DFT results

Compound, Space group, Case, Method, Remark, Result, measured
Cu2HgPbS4, "I-42m, tetragonal", under an applied pressure of 4 GPa, r2SCAN, without LO-TO splitting, ω_max(Γ) 321 cm^-1, -
NbRu5Si4, "P4/mmm, tetragonal", -, r2SCAN, -, Nb-site Vzz 3.19 ×10²¹ V/m²; quadrupole asymmetry parameter for niobium 0.00; absolute value of the nuclear quadrupole coupling constant of niobium 24.6 MHz; highest NQR transition frequency for Nb 4.11 MHz, -
TlSmMo2O8, "P4/nnc, tetragonal", -, r2SCAN, without LO-TO splitting, ω_max(Γ) 942 cm^-1, -
Ga8Al, "I4/mmm, tetragonal", -, r2SCAN, -, real part of the dielectric constant at a wavelength of 633 nm -51; imaginary part of the relative permittivity at 633 nm 20, -
UMo2O8, Pban, -, r2SCAN, -, ΔHf -2.59 eV per atom, -
YNi2In4, "Pnma, orthorhombic", -, r2SCAN, -, Fermi-level density of states 0.42 per eV per atom, -
MoO3, "P6_3/m, hexagonal", -, r2SCAN, -, theoretical density 3.88 g/cm3; E_hull (compound itself excluded from the hull) 45 meV per atom; cohesive energy (E_coh) 5.56 eV per atom, "MoO3 (orthorhombic, Pnma): density 4.692 g/cm³, cohesive energy 5.535 eV per atom (atomization energy at 0 K)"
Sr2RhPdAl4, "Amm2, orthorhombic", -, r2SCAN, -, average net Bader charge per Sr atom 1.34 e; average net Bader charge per Rh atom -3.59 e; average net Bader charge per Pd atom -3.00 e; average net Bader charge per Al atom 0.98 e, -
LiTlCdO3, "P2_1/m, monoclinic", -, HSE06, -, calculated smallest direct gap 1.45 eV; calculated Eg (with SOC) 1.45 eV; calculated direct band gap with SOC 1.45 eV, -
BeS, "P6_3mc, hexagonal", -, r2SCAN, -, largest ωLO among the polar modes 674 cm^-1, -
Cd5SeTe4, R3m, -3% biaxial strain in the (0001) plane, Stillinger-Weber (force field), -, wavenumber of the lowest-lying optical phonon at the Brillouin zone centre (negative if imaginary) 30.80 cm^-1, -
NaBeSb, "P4/nmm, tetragonal", -, SevenNet-0 (machine-learned potential), -, VRH shear modulus G 10.38 GPa; isotropic Young's modulus in the Voigt–Reuss–Hill (VRH) scheme 27.47 GPa; elastic stiffness c11 47.49 GPa; elastic stiffness c12 17.59 GPa; elastic stiffness c13 19.16 GPa; elastic stiffness c33 30.75 GPa, -
Sc4Pd2CuAu, "R-3m, rhombohedral", -, r2SCAN, -, L* value 68; CIELAB red-green coordinate a* 16; b* value 21; C* (CIELAB color) 27, -
NiCu5Ga2, P4/mmm, -, r2SCAN, -, cell volume per atom 11.9 Å³/atom, -
Co4Si5, "P2_1/m, monoclinic", -, r2SCAN, -, partial DOS of Co 3d states at EF per eV and Co atom 0.29; partial DOS of Si 3p states at EF per eV and Si atom 0.085, -
rhombohedral LaOF, "R-3m, rhombohedral", Mg_La defect, r²SCAN with HSE06 band edges, further charges may be stable, ZPL energy for electron capture by the 0 charge state 4.60 eV; relaxation energy for electron capture in charge state 0 1.59 eV; avg. phonon energy (e⁻ capture at q = 0) 43 meV; lower limit of the Huang-Rhys parameter for electron capture at q = 0 37.1; classical electron capture barrier for charge state 0 1.42 eV; photoluminescence peak energy for radiative recombination of a conduction-band electron with the defect in charge state 0 3.01 eV, -
AcCoIrO6, "P312, trigonal", -, r²SCAN+U, -, DOS effective mass md* of the conduction band 3.9 m0; CB effective density of states at 300 K 2e+20 cm^-3; CB1–CB2 separation within the CBM spin channel 0.43 eV; hole eff. mass 7.4 m0; hole density-of-states effective mass 9.9 m0; VB effective density of states at 300 K 7.8e+20 cm^-3, -
YTi2N3, "I4/mmm, tetragonal", "ε_biax = +2% in the (001) plane, all other strains zero", TM, -, strain energy per atom 13.97 meV per atom; mean in-plane stress σ∥ (positive = tensile) 9.879 GPa, -
Si11C, P-4m2, "P substituting for Si (site 4 of 6), 1 in 44", rev-vdW-DF2, -, density of states N(E) averaged over approximately EF ± 0.4 eV 0.121 states/eV per atom, -
CaFeGaO4, Cmcm, at 300 K, r²SCAN+U, -, κph ∥ a 14 W/m·K; κph ∥ b 10 W/m·K; c-axis lattice thermal conductivity 28 W/m·K, -
AgCuO2, "C2/m, monoclinic", Cl_O defect, r²SCAN with HSE06 band edges, further charges may be stable, (1+/0) defect level above the top of the valence band 0.55 eV; (1+/0) defect level below the bottom of the conduction band 0.34 eV, -
Zr4RhPd3, "Pm, monoclinic", -, r2SCAN, -, bulk modulus K 147 GPa, -
Sr2Rh3Sn4, "Fmmm, orthorhombic", -, r2SCAN, -, ε2^inter(3 eV) 10; ε2^inter(5 eV) 5.7, -
Cs2GeO2S, C2/m, -, HSE06, -, calculated energy gap 4.37 eV, -